Compound	Symmetry	System	Functional	Frequency at 50% cumulative lattice thermal conductivity for 100 nm grains [cm⁻¹]	Frequency at 90% cumulative lattice thermal conductivity for 100 nm grains [cm⁻¹]
CsAuTe	Pmma	at 300 K	r2SCAN+rVV10	25	137